Computed values

With r2SCAN meta-GGA, we obtain for Co<sub>2</sub>SrGe<sub>2</sub> (I4/mmm, No. 139) an average QTAIM charge of Sr of 1.38 e, an average QTAIM charge of Co of -0.12 e and an average QTAIM charge of Ge of -0.58 e. With Boltzmann equation in the hybrid HSE06, with Te's mass set to 19, we obtain for HfSbTe (Immm, No. 71) (temperature: 300, mass of: Te, mass: 19.0) (remark: without scattering by electrons; metallic, and in good metals electrons carry most of the heat; the lattice part leaves out scattering by electrons, so may be too high) a κ<sub>ph</sub>,b (300 K, HSE06 BTE, modified mass for one atomic species) of 15.11 W/(m·K) and a c-axis κ<sub>L</sub> at 300 K (HSE06, phonon BTE, one element's mass modified) of 10.07 W/(m·K). Calculations on SnZnPdIr (I-4m2, No. 119) with r2SCAN meta-GGA yield a width of the hyperbolic region of 0.00 eV and a ⟨ε<sub>2</sub>^inter⟩ (800–2500 nm) of 21. With vdW-DF2, we obtain for RhRu<sub>5</sub>Ta<sub>6</sub> (110) (C2/m, No. 12) (8.1 Å thick) a DOS within ~0.2 eV of E<sub>F</sub> of 0.874 states/eV per atom.